First-principles data

Crystal, Space group, Functional, Result
monoclinic C13H15BrO3, "P2_1, #4", r²SCAN+rVV10, conduction-band density-of-states effective mass 6.7 m0; effective DOS N_c (T = 300 K) 4.4e+20 cm⁻³; energy difference between the first and second conduction bands 0.00 eV; effective mass of a hole (m*_h) 9.2 m0; m_dh* 12 m0; effective DOS N_v (T = 300 K) 1e+21 cm⁻³
Ag2HgSiSeS3, Cm, r²SCAN, conduction-band density-of-states effective mass 0.19 m0; effective DOS N_c (T = 300 K) 2e+18 cm⁻³; energy difference between the first and second conduction bands 2.06 eV; effective mass of a hole (m*_h) 1.0 m0; m_dh* 2.3 m0; effective DOS N_v (T = 300 K) 8.7e+19 cm⁻³
orthorhombic selenium monosulfide, "Fddd, #70", r²SCAN+rVV10, conduction-band density-of-states effective mass 1.4 m0; effective DOS N_c (T = 300 K) 4.3e+19 cm⁻³; energy difference between the first and second conduction bands 0.22 eV; effective mass of a hole (m*_h) 1.1 m0; m_dh* 1.0 m0; effective DOS N_v (T = 300 K) 2.6e+19 cm⁻³
tetragonal Ca1 K2 O7 Ta2, "I4/mmm, #139", r²SCAN, conduction-band density-of-states effective mass 1.1 m0; effective DOS N_c (T = 300 K) 3.1e+19 cm⁻³; energy difference between the first and second conduction bands 0.12 eV; effective mass of a hole (m*_h) 3.7 m0; m_dh* 7.7 m0; effective DOS N_v (T = 300 K) 5.3e+20 cm⁻³
monoclinic Al3 Fe1 O8 Sr2, "P2_1, #4", r²SCAN+U, conduction-band density-of-states effective mass 27 m0; effective DOS N_c (T = 300 K) 3.5e+21 cm⁻³; energy separation to the next conduction band of the same spin 0.11 eV; effective mass of a hole (m*_h) 33 m0; m_dh* 14 m0; effective DOS N_v (T = 300 K) 1.3e+21 cm⁻³
CaPtO3, Pnma, r²SCAN, conduction-band density-of-states effective mass 4.5 m0; effective DOS N_c (T = 300 K) 2.4e+20 cm⁻³; energy difference between the first and second conduction bands 0.00 eV; effective mass of a hole (m*_h) 2.5 m0; m_dh* 4.2 m0; effective DOS N_v (T = 300 K) 2.1e+20 cm⁻³
monoclinic chromium tantalate, "P2/c, #13", r²SCAN+U, conduction-band density-of-states effective mass 1.9 m0; effective DOS N_c (T = 300 K) 6.4e+19 cm⁻³; energy separation to the next conduction band of the same spin 0.05 eV; effective mass of a hole (m*_h) 5.1 m0; m_dh* 4.6 m0; effective DOS N_v (T = 300 K) 2.5e+20 cm⁻³
triclinic C19H15N3, "P-1, #2", r²SCAN+rVV10, conduction-band density-of-states effective mass 13 m0; effective DOS N_c (T = 300 K) 1.2e+21 cm⁻³; energy difference between the first and second conduction bands 0.19 eV; effective mass of a hole (m*_h) 9.4 m0; m_dh* 5.9 m0; effective DOS N_v (T = 300 K) 3.6e+20 cm⁻³
tetragonal Ga1 In1 Te4 Tl2, "I-42m, #121", r²SCAN+rVV10, conduction-band density-of-states effective mass 0.46 m0; effective DOS N_c (T = 300 K) 7.8e+18 cm⁻³; energy difference between the first and second conduction bands 1.28 eV; effective mass of a hole (m*_h) 0.44 m0; m_dh* 0.60 m0; effective DOS N_v (T = 300 K) 1.2e+19 cm⁻³
rhombohedral Bi2 Li4 Ra1, "R-3m, #166", r²SCAN+rVV10, conduction-band density-of-states effective mass 0.94 m0; effective DOS N_c (T = 300 K) 2.3e+19 cm⁻³; energy difference between the first and second conduction bands 0.90 eV; effective mass of a hole (m*_h) 0.47 m0; m_dh* 1.0 m0; effective DOS N_v (T = 300 K) 2.5e+19 cm⁻³
rhombohedral Br6 Ir1 K1 Na2, "R3, #146", r²SCAN+rVV10, conduction-band density-of-states effective mass 12 m0; effective DOS N_c (T = 300 K) 1e+21 cm⁻³; energy difference between the first and second conduction bands 0.01 eV; effective mass of a hole (m*_h) 3.2 m0; m_dh* 11 m0; effective DOS N_v (T = 300 K) 8.6e+20 cm⁻³
C14H8CuN6O2, P-1, r²SCAN+rVV10, conduction-band density-of-states effective mass 5.2 m0; effective DOS N_c (T = 300 K) 3e+20 cm⁻³; energy separation to the next conduction band of the same spin 0.00 eV; exchange splitting between the conduction band minima of the two spin channels 0.04 eV; effective mass of a hole (m*_h) 7.2 m0; m_dh* 5.4 m0
monoclinic Mn1 O6 Sr2 W1, "P2_1/c, #14", r²SCAN+U, conduction-band density-of-states effective mass 3.5 m0; effective DOS N_c (T = 300 K) 1.7e+20 cm⁻³; energy separation to the next conduction band of the same spin 0.00 eV; effective mass of a hole (m*_h) 6.3 m0; m_dh* 7.1 m0; effective DOS N_v (T = 300 K) 4.8e+20 cm⁻³
K3Pr2SmO6, C2/m, r²SCAN, conduction-band density-of-states effective mass 1.5 m0; effective DOS N_c (T = 300 K) 4.6e+19 cm⁻³; energy difference between the first and second conduction bands 0.62 eV; effective mass of a hole (m*_h) 3.5 m0; m_dh* 7.2 m0; effective DOS N_v (T = 300 K) 4.8e+20 cm⁻³
triclinic C5H16N2O11S2U, "P-1, #2", r²SCAN+rVV10, conduction-band density-of-states effective mass 40 m0; effective DOS N_c (T = 300 K) 6.4e+21 cm⁻³; energy difference between the first and second conduction bands 0.01 eV; effective mass of a hole (m*_h) 26 m0; m_dh* 14 m0; effective DOS N_v (T = 300 K) 1.3e+21 cm⁻³
orthorhombic Cd1 Cs1 La1 Se3, "Cmcm, #63", r²SCAN+rVV10, conduction-band density-of-states effective mass 0.31 m0; effective DOS N_c (T = 300 K) 4.2e+18 cm⁻³; energy difference between the first and second conduction bands 0.42 eV; effective mass of a hole (m*_h) 2.0 m0; m_dh* 2.9 m0; effective DOS N_v (T = 300 K) 1.3e+20 cm⁻³